| crystal | symmetry | case | method | remark | specific surface energy [J/m²] |
|---|---|---|---|---|---|
| Zn₆S₅Te (100) surface | C2, monoclinic | film 11.6 angstroms in thickness | r2SCAN meta-GGA | - | 0.53 |
| Cu4GeSiS6 | Pc | (100) surface | r2SCAN meta-GGA | may be polar | 0.49 |